Computed values

SevenNet-l3i5 (machine-learned potential) run on NbRb2Cl6 in Fm-3m, No. 225, tantalum substituting for niobium (Ta_Nb), 1 in 4 finished: substitution energy E_sub = -0.44 eV
MACE-MPA-0 (machine-learned potential) run on AlAgS2 in P3m1, No. 156, cobalt substituting for silver (Co_Ag), 1 in 9 finished: substitution energy E_sub = 1.07 eV